Simulation summary

When trigonal Ru2CaO6 (P-31m) is calculated with r²SCAN shifted to the HSE06 gap, the long-wavelength refractive index is 2.59, the ε∞ is 6.69, the refractive index at 589 nm is 3.01, the birefringence in the long-wavelength limit is 0.427, the double refraction for 589 nm light is 0.611 and the direct absorption onset at α = 1 μm⁻¹ is 2.52 eV.
We ran r²SCAN+rVV10 shifted to the HSE06 gap on SiTe (Cmc21) and found that its long-wavelength refractive index is 3.27, its ε∞ is 10.7, its refractive index at 589 nm is 3.26, its birefringence in the long-wavelength limit is 0.202, its double refraction for 589 nm light is 1.261 and its direct absorption onset at α = 1 μm⁻¹ is 1.44 eV.
When Sr3TaN3 (P63/m) is calculated with r²SCAN shifted to the HSE06 gap, the long-wavelength refractive index is 2.68, the ε∞ is 7.19, the birefringence in the long-wavelength limit is 0.879, the double refraction for 589 nm light is 1.188 and the direct absorption onset at α = 1 μm⁻¹ is 1.52 eV.
When tetragonal IrNaK2F6 (I4/m) is calculated with r²SCAN shifted to the HSE06 gap, the long-wavelength refractive index is 1.51, the ε∞ is 2.27, the refractive index at 589 nm is 1.52, the birefringence in the long-wavelength limit is 0.001, the double refraction for 589 nm light is 0.001 and the Abbe number is 77.
When CsSmHgTe3 (Cmcm) is calculated with r²SCAN+rVV10 shifted to the HSE06 gap, the long-wavelength refractive index is 2.69, the ε∞ is 7.26, the refractive index at 589 nm is 3.17, the birefringence in the long-wavelength limit is 0.245, the double refraction for 589 nm light is 0.386 and the direct absorption onset at α = 1 μm⁻¹ is 1.88 eV.
We ran r²SCAN shifted to the HSE06 gap + spin-orbit coupling on trigonal MgCsSbCl6 (P312) and found that its long-wavelength refractive index is 1.80, its ε∞ is 3.24, its refractive index at 589 nm is 1.86, its birefringence in the long-wavelength limit is 0.028, its double refraction for 589 nm light is 0.032 and its Abbe number is 17.
We ran r²SCAN shifted to the HSE06 gap on orthorhombic Ta3O7F (Cmmm) and found that its long-wavelength refractive index is 2.15, its ε∞ is 4.62, its refractive index at 589 nm is 2.21, its birefringence in the long-wavelength limit is 0.337, its double refraction for 589 nm light is 0.393 and its Abbe number is 25.
When tetragonal NbTiAlO6 (P42nm) is calculated with r²SCAN shifted to the HSE06 gap, the long-wavelength refractive index is 2.26, the ε∞ is 5.09, the refractive index at 589 nm is 2.34, the birefringence in the long-wavelength limit is 0.149, the double refraction for 589 nm light is 0.160 and the Abbe number is 20.